- Sr2CaTeO6 in R-3: DFT-r2SCAN (remark: without LO-TO splitting) top optical phonon 746 cm⁻¹
- tetragonal Ag₂BeSiTe₄ in I4̄, #82: PET-OMat-S (machine-learned potential) (remark: without LO-TO splitting) top optical phonon 426 cm⁻¹
- CaN2Cl2 in C2/m, +2.4% biaxial strain in the (001) plane: vdW-DF3-opt2 (remark: without LO-TO splitting) top optical phonon 2359 cm⁻¹
- tetragonal RhV₈ in I4/mmm, #139: PET-OMat-S (machine-learned potential) (remark: without LO-TO splitting) top optical phonon 314 cm⁻¹